Co15Fe2Y2 in #166 by r2SCAN meta-GGA -> magnetic moment 30.45 μB/formula unit
LiTiVO4 in P4322 by r2SCAN+U -> magnetic moment 0.00 μB/formula unit
NpCl4 in #141 by r2SCAN meta-GGA -> magnetic moment 3.0 μB/formula unit
Li3Na3As2 in #64 by r2SCAN meta-GGA -> magnetic moment 0.00 μB/formula unit
Ti2TaC2 in C2/c by r2SCAN meta-GGA -> magnetic moment 0.00 μB/formula unit
FeMnSr3O7 in #65 by r2SCAN meta-GGA (remark: another spin order may be lower) -> magnetic moment 7.00 μB/formula unit
MoK2Cl6 in #225 by GGA-PBE (remark: other calculations of this phase find no net moment) -> magnetic moment 2.00 μB/formula unit
Pt2Pd6Cr in #2 by r2SCAN meta-GGA -> magnetic moment 0.00 μB/formula unit